Task: estimate the G0W0@HSE06 result for ordered Mg<sub>0.2</sub>Hg<sub>0.8</sub>Te (I-4m2, #119) (start: HSE06).
Answer: least direct gap by G0W0 from HSE06 0.66 eV and excess of the least direct gap over the band gap by G0W0 from HSE06 0.00 eV